First-principles data

r2SCAN+U+rVV10 run on Fe₂PdBr₈ (C2/m) finished: volume of the conventional unit cell = 674.5 Å³, number of formula units Z = 2
B1WC run on RbLiMoO₄ (P6₃) finished: cell volume = 251.2 Å³, number of atoms in the cell = 14
r²SCAN run on Cs2Li4Br5Cl (I-42m) finished: unit-cell volume = 699.9 Å³, number of formula units Z = 2
optPBE-vdW run on Ca₆PtAg (Amm2) finished: volume of the unit cell (16 atoms) = 514.4 Å³
HSEsol run on NaLuSe₂ (R3̄m) finished: unit cell volume (hexagonal axes) = 289.4 Å³, number of atoms in the cell = 12
HSE run on cotunnite-type SrH2 (Pnma) finished: unit cell volume (12 atoms) = 177.8 Å³
mBEEF run on Y₂PtAu (Fm3̄m) finished: volume of the conventional unit cell = 350.6 Å³, number of atoms in the cell = 16
r²SCAN run on Lu₂Ge₂O₇ (P2₁) finished: volume of the conventional unit cell (Z = 4) = 482.7 Å³